Simulation summary

[r²SCAN] amorphous Fe71P17Nb12 (remark: a learned potential made the glass): material density = 7.38 g cm⁻³
[r²SCAN] TiMoP2 in #44: D_calc = 5.80 g cm⁻³, decomposition energy (negative if stable) = 31 meV per atom, energy of cohesion = 5.25 eV/atom, electronic DOS g(E_F) = 0.12 per eV per atom
[r²SCAN] rutile IrO2: D_calc = 11.70 g cm⁻³, decomposition energy (negative if stable) = -246 meV per atom, energy of cohesion = 5.22 eV/atom, electronic DOS g(E_F) = 0.47 per eV per atom; vs lab value: density = 11.7 g/cm³ (tetragonal, 298 K), cohesive energy = 4.6736 eV per atom (tetragonal, 0 K)
[r²SCAN] SrCa2 in #59: D_calc = 1.95 g cm⁻³
[r²SCAN] ScAlN2 in Pmmn: D_calc = 4.201 g cm⁻³, mean distance to the closest neighbouring atom = 2.074 Å, cell parameter a = 3.005 Å, b = 4.375 Å, unit cell dimension c = 6.010 Å, mean bond length between the Al site and its 6 nearest neighbours = 2.097 Å
[r²SCAN] amorphous Fe68Ti15B17 (remark: a learned potential made the glass): material density = 6.86 g cm⁻³
[r²SCAN] Co3Pd in Pm-3m: D_calc = 9.79 g cm⁻³
[r²SCAN] YTi5 in P-62m: D_calc = 4.61 g cm⁻³